Computed values

| formula | symmetry | theory | result |
|---|---|---|---|
| Pd₅Ag₇ | No. 12 | r2SCAN meta-GGA | average volume of palladium atoms by Bader partitioning 16.6 Å³; average volume of silver atoms by Bader partitioning 15.9 Å³ |
| YZn3Ga2 | Immm | r2SCAN meta-GGA | average volume of yttrium atoms by Bader partitioning 15.8 Å³; average volume of zinc atoms by Bader partitioning 17.4 Å³; average volume of gallium atoms by Bader partitioning 19.4 Å³ |
| Ti3Rh4Al8 | Fm-3m | r2SCAN meta-GGA | average volume of titanium atoms by Bader partitioning 10.9 Å³; average volume of rhodium atoms by Bader partitioning 31.5 Å³; average volume of aluminum atoms by Bader partitioning 7.8 Å³ |
| SrLaPtAu | No. 38 | r2SCAN meta-GGA | average volume of strontium atoms by Bader partitioning 19.1 Å³; average volume of lanthanum atoms by Bader partitioning 23.7 Å³; average volume of platinum atoms by Bader partitioning 32.6 Å³; average volume of gold atoms by Bader partitioning 32.6 Å³ |
| La6YAg5 | Cmmm | r2SCAN meta-GGA | average volume of lanthanum atoms by Bader partitioning 26.4 Å³; average volume of yttrium atoms by Bader partitioning 24.2 Å³; average volume of silver atoms by Bader partitioning 32.3 Å³ |
| PaMoO₅ | No. 15 | r2SCAN meta-GGA | average volume of protactinium atoms by Bader partitioning 15.7 Å³; average volume of molybdenum atoms by Bader partitioning 9.3 Å³; average volume of oxygen atoms by Bader partitioning 14.4 Å³ |
| ZrNiP | No. 187 | r2SCAN meta-GGA | average volume of zirconium atoms by Bader partitioning 13.3 Å³; average volume of nickel atoms by Bader partitioning 13.5 Å³; average volume of phosphorus atoms by Bader partitioning 17.4 Å³ |
| ZrNi₂Au | No. 119 | r2SCAN meta-GGA | average volume of zirconium atoms by Bader partitioning 12.4 Å³; average volume of nickel atoms by Bader partitioning 13.2 Å³; average volume of gold atoms by Bader partitioning 19.7 Å³ |
| Rb₃AsBr₆ | No. 14 | r2SCAN+rVV10 | average volume of rubidium atoms by Bader partitioning 29.1 Å³; average volume of arsenic atoms by Bader partitioning 15.8 Å³; average volume of bromine atoms by Bader partitioning 42.2 Å³ |
| MgPd₂Ga | No. 63 | r2SCAN meta-GGA | average volume of magnesium atoms by Bader partitioning 5.3 Å³; average volume of palladium atoms by Bader partitioning 20.5 Å³; average volume of gallium atoms by Bader partitioning 13.5 Å³ |
| Ba₂H₂Po | No. 139 | r2SCAN+rVV10 | average volume of barium atoms by Bader partitioning 28.3 Å³; average volume of hydrogen atoms by Bader partitioning 13.5 Å³; average volume of polonium atoms by Bader partitioning 53.2 Å³ |
| MoIr₅ | No. 189 | r2SCAN meta-GGA | average volume of molybdenum atoms by Bader partitioning 11.6 Å³; average volume of iridium atoms by Bader partitioning 14.9 Å³ |